* B2Cu2O6Sr (I-42m, tetragonal): r²SCAN total magnetic moment 0.00 μB per formula unit
* CsFeGeKTe4 (I222, orthorhombic): PBE0-1/3 (remark: another spin order may be lower) total magnetic moment 4.0 μB per formula unit
* F6O5S3 (P1, triclinic): r2SCAN+D4 total magnetic moment 0.00 μB per formula unit
* Co2NiCu3As3 (C2/m): r2SCAN+rVV10 total magnetic moment 0.00 μB per formula unit